Crystal & Space group & Method & Remark & Result \\
\hline
URh6Pb & P4/mmm & DFT-r2SCAN & - & average volume per atom 16 A^3/atom \\
MgSnP2O7 & P21/c & DFT-r2SCAN & - & m*_DOS (electrons) 2.5 m0; effective density of states in the conduction band at 300 K 1e+20 cm⁻³; gap to the next-higher conduction band 0.11 eV; mh 5.3 m0; valence-band density-of-states effective mass 6.9 m0; effective density of states in the valence band at 300 K 4.5e+20 cm⁻³ \\
Ru5Al3 & Cmmm & mBEEF & doubtful: it includes the strain energy of another functional's geometry & formation energy -0.5 eV atom⁻¹ \\
P42/ncm AuI(001) on P42/mnm TiO2(100) & - & r2SCAN+rVV10 with HSE06 band edges & - & VBO (AuI relative to TiO2) 2.87 eV; CBO (AuI relative to TiO2) 1.60 eV \\